DFT results

| Compound | Symmetry | Theory | Result |
|---|---|---|---|
| BaPb3Cl4F4 | P4mm | HSE06 | unit cell volume (Z = 1) 256.4 Å³ |
| triclinic TaAs$_2$ | P-1 | PET-MAD-S 1.6 (machine-learned potential) | unit cell volume (6 atoms) 108.8 Å³ |
| tetragonal CuZn$_2$AlS$_4$ | I-4 | PBEsol | unit cell volume (Z = 2) 298.0 Å³; volume per atom 18.62 Å³ |
| Os3Si4P3 | Im-3m | r²SCAN | unit cell volume 586.8 Å³; number of atoms in the cell 40; volume per atom 14.67 Å³ |
| tetragonal LaNiRhGaP | P4/nmm | r²SCAN | unit cell volume (10 atoms) 170.2 Å³; volume per atom 17.02 Å³ |
| V2CS | P63/mmc | MS-PBEl | unit cell volume 90.30 Å³; number of atoms in the cell 8 |
| tetragonal Dy$_5$Ir$_4$Si$_{10}$ | P4/mbm | r²SCAN | unit cell volume (38 atoms) 674.5 Å³; volume per atom 17.75 Å³ |
| trigonal PtPd$_2$Te$_3$Se$_3$ | P3m1 | MACE-MPA-0 (machine-learned potential) | unit cell volume 209.6 Å³; number of atoms in the cell 9 |
| triclinic K$_2$Mo$_2$O$_7$ | P-1 | r2SCANh | unit cell volume 350.0 Å³; number of formula units Z 2 |
| monoclinic MoTe$_2$O$_7$ | P2$_1$/c | HSE06 | unit cell volume (40 atoms) 629.2 Å³ |
| orthorhombic PbSi$_5$C$_2$ | Amm2 | PBEsol | unit cell volume 261.8 Å³; number of formula units Z 2; volume per atom 16.36 Å³ |
| tetragonal perovskite SrHfO$_3$ | - | PBE | unit cell volume 277.3 Å³; number of formula units Z 4; volume per atom 13.87 Å³ |
| rhombohedral InBGaAl$_2$P$_5$ | R3m | PBEsol | unit cell volume (hexagonal axes, 30 atoms) 585.8 Å³ |
| Pt2GeSi | Cm | PBEsol | unit cell volume (8 atoms) 133.2 Å³; volume per atom 16.65 Å³ |
| monoclinic Cs$_2$CdGeS$_4$ | C2 | PBE | unit cell volume 559.5 Å³; number of formula units Z 2 |
| D024 HfPt$_3$ | - | r²SCAN | unit cell volume 257.4 Å³; number of atoms in the cell 16 |
| orthorhombic NbPtTe$_5$ | Cmcm | r2SCAN+rVV10 | unit cell volume 787.4 Å³; number of atoms in the cell 28 |
| SrGaAlS4 | P4/nbm | r²SCAN | unit cell volume (Z = 2) 333.2 Å³ |
| trigonal Ba$_3$STe$_2$ | P-3m1 | PBEsol | unit cell volume 229.7 Å³; number of atoms in the cell 6 |
| orthorhombic NbTiO$_4$ | Cmmm | SevenNet-l3i5 (machine-learned potential) | unit cell volume 137.8 Å³; number of formula units Z 2; volume per atom 11.48 Å³ |
| monoclinic Cs$_2$Be$_2$F$_7$ | C2/m | r²SCAN | unit cell volume 371.1 Å³; number of atoms in the cell 22 |
| SnPbInI7 | Cm | PBEsol | unit cell volume (20 atoms) 751.7 Å³; volume per atom 37.59 Å³ |
| tetragonal NeSn$_2$O$_2$ | I4/mmm | r2SCAN+rVV10 | unit cell volume 212.7 Å³; number of atoms in the cell 10 |
| Hf2CS | R3m | SCAN | unit cell volume (hexagonal axes, 12 atoms) 174.8 Å³; volume per atom 14.56 Å³ |
| triclinic C$_{14}$H$_{15}$N$_5$O | P-1 | r2SCAN+rVV10 | unit cell volume 607.6 Å³; number of atoms in the cell 70 |
| tetragonal IrCuAl$_4$ | I422 | PET-MAD-S 1.6 (machine-learned potential) | unit cell volume (Z = 2) 181.7 Å³ |
| NaRu(OH)6 | R-3 | r2SCAN+rVV10 | unit cell volume (hexagonal axes, 168 atoms) 1440 Å³ |
| La2CF | R-3m | PBEsol | unit cell volume (hexagonal axes, 12 atoms) 226.7 Å³ |
| Hg2Cd4SeTe5 | P3m1 | PBEsol | unit cell volume 399.8 Å³; number of atoms in the cell 12; volume per atom 33.32 Å³ |
| Ba5SnI4 | I4/m | r2SCAN+rVV10 | unit cell volume 864.8 Å³; number of formula units Z 2; volume per atom 43.24 Å³ |
| Rb2MoSe4 | P21/m | r2SCAN+rVV10 | unit cell volume 460.0 Å³; number of atoms in the cell 14 |
| hexagonal YF$_3$ | P6$_3$/m | r²SCAN | unit cell volume (Z = 2) 106.7 Å³ |